| compound | space group | theory | result |
|---|---|---|---|
| triclinic Pd₂GaAlOs₄As₄Te₆ | P-1, triclinic | r2SCAN+rVV10 | unit cell volume 726.1 Å³; number of formula units Z 2; volume per atom 20.17 Å³ |
| trigonal VNb₃C₂N₂ | P3m1, trigonal | r2SCAN+rVV10 | unit-cell volume (8 atoms) 84.71 Å³ |
| tetragonal Ti₄FePd₃ | P4/mmm, tetragonal | GGA-PBEsol | volume of the conventional unit cell 115.0 Å³; number of atoms in the cell 8 |
| cubic Ba₂PdMoO₆ | Fm-3m, cubic | r2SCAN+U | cell volume V (Z = 4) 559.2 Å³; volume per atom 13.98 Å³ |
| tetragonal ordered ZnS₀.₈Te₀.₂ | I-4, tetragonal | GGA-PBEsol | unit cell volume 414.5 Å³; number of atoms in the cell 20; volume per atom 20.72 Å³ |
| tetragonal LaZnSi | I4₁md, tetragonal | HSE | volume of the unit cell 270.9 Å³; number of atoms in the cell 12; volume per atom 22.58 Å³ |
| cubic sodium hexafluoroantimonate (NaSbF₆) | Fm-3m, cubic | HSE | cell volume V 591.7 Å³; number of formula units Z 4 |
| orthorhombic NiAgCu₆ | Pmm2, orthorhombic | HSE | unit cell volume (Z = 1) 100.6 Å³ |
| Ba3Al3SiGe2H3 | R3 | GGA-PBEsol | unit cell volume (hexagonal axes, 36 atoms) 739.1 Å³ |
| Cs2K3Ti2F13 | Cm | r²SCAN | cell volume V 777.6 Å³; number of atoms in the cell 40; volume per atom 19.44 Å³ |
| ReO3 | P6322 | GGA-PBE | unit-cell volume 91.95 Å³; number of formula units Z 2 |
| orthorhombic Rb₂NbSeI₂Br₃ | Fmm2, orthorhombic | r²SCAN | cell volume (36 atoms) 1312 Å³; volume per atom 36.45 Å³ |
| Sr3CaSe4 | Cmmm | PET-OMat-S+D3(BJ) (machine-learned potential) | unit cell volume 462.6 Å³; number of formula units Z 2; volume per atom 28.91 Å³ |
| Pd5Cd2Tl | I4/mmm | r²SCAN | unit cell volume (Z = 2) 267.7 Å³; volume per atom 16.73 Å³ |
| rhombohedral ordered Al₀.₅Ga₀.₅N | R3m, rhombohedral | PET-MAD-S 1.6 (machine-learned potential) | conventional cell volume (hexagonal axes) 261.9 Å³; number of atoms in the cell 24 |
| monoclinic Sc₂Ti₂O₇ | C2/m, monoclinic | MACE-MPA-0 (machine-learned potential) | cell volume 297.4 Å³; number of formula units Z 2; volume per atom 13.52 Å³ |
| trigonal Sc₃Ta₂TlB₈Bi | P3m1, trigonal | r²SCAN | unit cell volume (15 atoms) 190.7 Å³ |
| hexagonal Ti₄InSiC₂ | P-6m2, hexagonal | r2SCAN+SOC | cell volume (Z = 1) 111.4 Å³ |
| FeVOF5 | P21 | GGA-PBE | cell volume V (16 atoms) 228.0 Å³ |
| PtWSe4 | P2/m | rev-vdW-DF2 | volume of the unit cell (Z = 1) 129.4 Å³ |
| tetragonal Pt₄Pd₄Ga | I4/mmm, tetragonal | MACE-MPA-0 (machine-learned potential) | unit cell volume (18 atoms) 275.1 Å³; volume per atom 15.28 Å³ |
| cubic Ag₃Ga | Pm-3m, cubic | GGA-PBEsol | cell volume 65.57 Å³; number of atoms in the cell 4 |
| hexagonal TiMn₂ | P6₃/mmc, hexagonal | MACE-MPA-0 (machine-learned potential) | unit-cell volume (12 atoms) 152.1 Å³ |
| CuP2 | P21/c | revPBE+D3 | volume of the unit cell 181.0 Å³; number of atoms in the cell 12 |
| rhombohedral ordered K₀.₅Na₀.₅SrCl₃ | R3, rhombohedral | r²SCAN | unit cell volume (hexagonal axes) 931.7 Å³; number of atoms in the cell 30 |
| rhombohedral NaAlPb₂O₆ | R3, rhombohedral | DFT-LDA | volume of the unit cell (hexagonal axes) 360.7 Å³; number of formula units Z 3 |
| tetragonal Zr₂Co | I4/mcm, tetragonal | r²SCAN | volume of the conventional unit cell (Z = 4) 223.4 Å³ |
| PdPt5Ag2 | Immm | PET-MAD-S 1.6 (machine-learned potential) | unit-cell volume 250.6 Å³; number of atoms in the cell 16; volume per atom 15.66 Å³ |
| alpha-vanadium pentoxide | Pmmn, orthorhombic | r²SCAN | cell volume 178.4 Å³; number of formula units Z 2 |
| hexagonal lanthanum bromide | - | vdW-DF-cx | cell volume 242.0 Å³; number of formula units Z 2 |
| orthorhombic Ir₅Pt | Cmmm, orthorhombic | PET-OMat-S (machine-learned potential) | unit cell volume 176.2 Å³; number of atoms in the cell 12; volume per atom 14.69 Å³ |
| tetragonal TiWRu₂ | P4/mmm, tetragonal | GGA-PBEsol | volume of the conventional unit cell (Z = 1) 57.25 Å³ |